{"compound": "monoclinic Cs₅PaSe₅", "space_group": "C2, no. 5", "method": "r2SCAN+rVV10", "mean Bader charge (Cs) [e]": 0.77, "mean Bader charge (Pa) [e]": 2.16, "mean Bader charge (Se) [e]": -1.20}
{"compound": "trigonal RbDyW₂O₈", "space_group": "P3̄m1, no. 164", "method": "DFT-r2SCAN", "remark": "4f levels left out", "energy above hull [meV/atom]": 56, "density [g/cm³]": 5.16, "formation energy with spin-orbit coupling [eV/atom]": -2.710}